crystal; symmetry; case; method; WF [eV]; measured
LaPdGaAl2; Imm2; (100) face, 8.6 Å film; BEEF-vdW; 4.01; -
Mg2SeTe; R-3m; (11-20) face, 6.0 Å film; PBEsol+D4; 4.49; -
Fe9Sn; P4/m; (100) face; r²SCAN; 4.48; -
ZrBi; Cmcm; (010) face; r²SCAN; 4.33; -
Fe2Ni; Pnma; (001) surface, 11.3 Å film; BEEF-vdW; 4.44; -
ZnAl; R-3m; (10-17) face; r²SCAN+D4; 4.11; -
BaGdO2; R-3m; (0001) face, terminated by half a plane of Ba, with O beneath; r²SCAN; 2.76; -
V2W; P-3m1; (10-10) face, 3.7 Å film; LDA; 4.49; -
LuPt2Si; Pnma; (100) surface; PBEsol; 3.13; -
Fe5Co4; I4/mmm; (107) face; r²SCAN; 4.63; -
Zr3In; -; thin (0001)-oriented layer, about 10 Å thick, with Sn for the outermost In; v2-sregTM; 4.21; -
V3GeC; Cmcm; (001) face, VGe-terminated, with V beneath; r²SCAN; 4.23; -
PdAg3; -; (100) film, about 12 Å thick ({0001} on the underlying hexagonal axes), with Zn for the outermost Ag; r²SCAN; 4.58; -
Ta; Im-3m; (311) surface, 3.5 Å film; HSE06; 4.02; Ta (Im-3m): work function = 4.12 eV (thermionic cathode material)
C40 tantalum disilicide; P6222; (10-10) face, Ta-terminated, with 2 Si beneath; r²SCAN; 3.78; TaSi2 (P6222): work function = 4.71 eV (298 K)
Ti2Ge; I4/mcm; (101) face; r²SCAN; 3.65; -
B19 WIr; Pmma; (001) surface; r²SCAN; 5.11; -
B33 HfPt; Cmcm; (010) face, Pt-terminated, with Hf beneath; r²SCAN; 4.49; -
Bi5Se8; F-43m; (001) face, 17.9 Å film; PBEsol; 5.30; -
La5Sn2Ge; Pbam; (010) face, 12.7 Å film; PBEsol; 2.83; -
DyGa3; Pm-3m; (210) face; r²SCAN; 3.34; -
MnCr2Se6; C2/m; (40-1) face, Se-terminated, with Se, Cr, Se and Cr beneath; r²SCAN+rVV10; 5.80; -
Na2HgPb; Cmcm; (110) surface; r²SCAN+rVV10; 3.13; -
hcp metallic silver; P63/mmc; (10-10) face; r²SCAN; 4.38; Ag (phase not stated): work function = 4.64 eV (one particular crystal face)